Computed values

| compound | symmetry | system | theory | remark | result |
|---|---|---|---|---|---|
| MnPd2Te3 | P21/m, No. 11 | - | r2SCAN+rVV10 | - | Mn spin moment magnitude (with SOC) 4.11 μB |
| Ta4ReTe10 | Cm, No. 8 | - | r2SCAN-L | - | mean density of states in a window of roughly ±0.4 eV centred on E_F 0.496 states/eV per atom |
| SbSe2 | P-3m1, No. 164 | two-dimensional (2D) nanosheet, 1-layer | r2SCAN+D3(BJ) | - | energy of cleavage 0.35 J m-2 |
| Ca2Pd6B | P4/mmm, No. 123 | - | DFT (r2SCAN) | - | L* (CIELAB colour) 78; a* value 0.00; CIELAB b* 1; colour coordinate C* (CIELAB) 1 |
| VIrGe | F-43m, No. 216 | - | Meep, on r2SCAN with the gap of HSE06 | - | WGP ER (λ = 365 nm) 27.7 dB; wire-grid polarizer transmittance at 365 nm 65 % |
| Sr3Ga2S6 | I4/mmm, No. 139 | - | DFT (r2SCAN) | - | lowest optical-branch frequency at the BZ center (negative for an imaginary mode) 39.82 1/cm |
| CdAlAsSe | R3m | - | r2SCAN+rVV10 | - | modulus of rigidity (G) 28 GPa; E 73 GPa |
| Sr4Ga(CN2)N3 | P21/c | - | r2SCAN shifted to the HSE06 gap | - | n_∞ 2.20; ε_inf 4.83; index of refraction at 589 nm 2.32; birefringence in the long-wavelength limit 0.181; Δn at 589 nm 0.197; lowest photon energy with direct absorption coefficient α_dir ≥ 1 μm⁻¹ 3.15 eV |
| PbAl2GeO6 | C2/c | - | hybrid DFT (HSE06) | - | calculated E_gap 5.11 eV |
| Mg3Au3Al2 | P63/mcm, No. 193 | - | DFT (r2SCAN) | - | L* (CIELAB colour) 89; a* value 0.00; CIELAB b* 2; colour coordinate C* (CIELAB) 2 |
| BaMg2Ge2 | I4/mmm, No. 139 | - | DFT (r2SCAN) | - | 1D u_rms(Ba) at 0 K 0.040 Å; 1D u_rms(Mg) at 0 K 0.059 Å; 1D u_rms(Ge) at 0 K 0.045 Å |
| Cu2InGaTe4 | I-4 | - | r2SCAN+rVV10 | - | average QTAIM charge of Cu 0.21 e; average QTAIM charge of In 0.79 e; average QTAIM charge of Ga 0.68 e; average QTAIM charge of Te -0.47 e |
| SiB3 | Imma | - | DFT (r2SCAN) | - | wavenumber ν̃ of the most intense IR line 911 1/cm; IR intensity of the most intense mode 216 km/mol; total IR intensity 644 km/mol; highest infrared-active longitudinal optical mode frequency 1080 1/cm |
| NiGeSb | P21/c, No. 14 | - | r2SCAN+rVV10 | - | principal plasma energy ratio ħω_p,mid/ħω_p,max 0.99; α_sol (flat surface) 40 %; visible light transmittance of a film 10 nm thick 12 %; localized surface plasmon resonance quality factor −ε_1/ε_2 at 633 nm 0.00; R at 633 nm 61 %; polarization-dependent reflectance difference (633 nm) 8 points |
| Sr6P2NBr3 | C2/m, No. 12 | - | r2SCAN+rVV10 | - | m_h* (∥ b) 2.7 m0; m* of holes at 3° from the a-axis 2.8 m0; hole effective mass at 3° from the normal to the ab plane 37 m0 |
| Zn5Se4S | R3m | Se on S's site, in the growth that favours it most | r2SCAN with HSE06 band edges | Its formation energy is below zero at every Fermi level, so either the crystal takes up this defect in bulk, or a competing phase that would limit it isn't listed | midgap formation energy -0.14 eV |
| NaIrS2 | R-3m | - | DFT (r2SCAN) | - | CBM effective mass 0.32 m0 |
| beta-NaHSO4 | - | neutral H vacancy, H-rich growth conditions | DFT (r2SCAN) | - | unrelaxed defect formation energy 2.88 eV; change in net magnetic moment 1 μB |
| CaSb2Te4 | R-3m | at 300 K | r2SCAN+rVV10 | - | size of cubic forces relative to harmonic forces in per cent for classical thermal motion 22; four-phonon percentage of the total scattering rate of heat-carrying phonons 10; tunnelling contribution as a percentage of thermal conductivity 6 |
| AgInZrS4 | Imma, No. 74 | - | HSE06 with spin–orbit coupling | - | undoped conductivity σ divided by scattering time τ at 900 K 0.00095 ×10¹⁸ per Ω m s |
| Zr3Bi2Sb | Cmcm, No. 63 | - | r2SCAN+rVV10 | - | interband contribution to ε_2 at 3 eV 16; interband contribution to ε_2 at 5 eV 11 |
| YbFe4Ge2 | P42/mnm, No. 136 | - | DFT-PBEsol | - | calculated E_gap 0.00 eV |
| VPd7 | I4/mmm, No. 139 | uniaxial [110] strain of +1% | hybrid DFT (HSE06) | - | lowest optical-branch frequency at the BZ center (negative for an imaginary mode) 68.24 1/cm |
| K3(CO3)F | R-3c | - | DFT (r2SCAN) | - | Pugh ratio (K/G) 2.20; longitudinal sound velocity v_L 4.67 km s⁻¹; sound velocity v_T (shear mode) 2.49 km s⁻¹; Debye velocity 2.78 km s⁻¹; Debye characteristic temperature 328 K; κ_min 0.85 W/m-K |
| Ba(OH)Br | Pnma, No. 62 | Br-on-O antisite defect, in the growth limit that most favours this defect | r2SCAN with HSE06 band edges | - | formation energy (charge -1, Fermi level at VBM) 6.46 eV |
| CaPtAl2 | R3m, No. 160 | cell parameters taken from BaPtAl2 | DFT-PBEsol | - | phonon-induced electrical resistivity parallel to the basal plane at 300 K 19.05 μΩ cm; 300 K lattice-scattering resistivity along c 38.17 μΩ cm; λ_e-ph 0.551; average distance an electron travels between collisions at 300 K 7.033 nm |
| ordered Mg0.4Cd0.6Se | I-4m2, No. 119 | (100) facet, Mg2Cd3Se5 termination above Mg2Cd3Se5 | r2SCAN+rVV10 | - | outward relaxation of surface Cd atoms relative to the slab center -0.52 Å; outward relaxation of surface Se atoms relative to the slab center 0.18 Å; outward relaxation of surface Mg atoms relative to the slab center -0.42 Å |
| Tl2SnO3 | Pnma, No. 62 | valence-band holes | HSE06 with spin–orbit coupling | - | Seebeck coefficient α for a doping density of 1e+18/cm³ at 600 K 633 μV/K; Seebeck coefficient α for a doping density of 1e+19/cm³ at 600 K 434 μV/K; Seebeck coefficient α for a doping density of 1e+20/cm³ at 600 K 235 μV/K; Seebeck coefficient α for a doping density of 1e+21/cm³ at 600 K 45 μV/K |
| rutile GeO2 | P42/mnm | Sb on Ge's site | hybrid DFT (HSE06) | further charges may be stable | charge-state transition level (0/+1) referenced to the VBM 3.74 eV; charge-state transition level (0/+1) under the CBM 0.02 eV |
| CH6BF4N3 | R3m, No. 160 | under 2 GPa | HSE06+BSE | - | lowest direct exciton binding energy 1.902 eV; lowest dipole-allowed exciton energy 5.546 eV; refractive index at λ = 589 nm from the Bethe–Salpeter equation 1.580 |
| NbWSe2Te2 | P3m1, No. 156 | - | r2SCAN+rVV10 | - | mean density of states in a window of roughly ±0.2 eV centred on E_F 0.526 states/eV per atom |
| melt-quenched amorphous TiO2 | - | interstitial Ag, mean value for the sites sampled | hybrid DFT (HSE06) | this method missed its lab check; a learned potential made the glass; only 2 of 6 sites gave a value | E_t − E_V, vertical transition 0 → +1 2.76 eV; vertical CTL (0 → +1) depth from the CBM 1.45 eV |